gallium arsenate (GaAsO4) (C222_1, No. 20) by AFQMC on cohesion (with the RPA's size correction) => atomisation energy per atom calculated with AFQMC 4.516 eV atom⁻¹, proportion of the cohesion energy arising from correlation effects 45 %
Cd3BeS4 (I-42m, No. 121) by AFQMC on cohesion (with the RPA's size correction) => atomisation energy per atom calculated with AFQMC 3.272 eV atom⁻¹, proportion of the cohesion energy arising from correlation effects 36 %